We ran r2SCAN meta-GGA on AgBiF5 (C2/c, No. 15) and found that its electrons per atom (filled shells, F 2p) is 5.6 and its band centre from the valence band top (filled shells, F 2p) is -3.42 eV. When Ge3In2S6 (R3m, No. 160) is calculated with HSE06 hybrid DFT (remark: doubtful: it includes the strain energy of another functional's geometry), the formation energy is -0.35 eV/atom. We ran HSE06+SOC on electrons as charge carriers in BaAgAuSiTe4 (C2, No. 5) and found that its Seebeck coefficient at 300 K (doping 1e+18 per cm³) is -435 μV/K, its Seebeck coefficient at 300 K (doping 1e+19 per cm³) is -240 μV/K and its Seebeck coefficient at 300 K (doping 1e+20 per cm³) is -68 μV/K. When CsYMnI6 (P312, No. 149) is calculated with r2SCAN+U+rVV10, the energy above hull is 51 meV/atom, the density is 4.02 g/cm³ and the formation energy with spin-orbit coupling is -1.352 eV/atom.